| formula | symmetry | system | functional | surface energy per unit area [J m⁻²] |
|---|---|---|---|---|
| ScPtTe | P4/nmm, no. 129 | (001) surface plane | r²SCAN+rVV10 | 0.37 |